GaSCl in P21/m; r2SCAN+D3(BJ); cell volume V (Z = 2) 144.6 Å³; volume per atom 24.10 Å³
NbK3Se4 in I-43m; HSE06; volume of the conventional unit cell (16 atoms) 531.0 Å³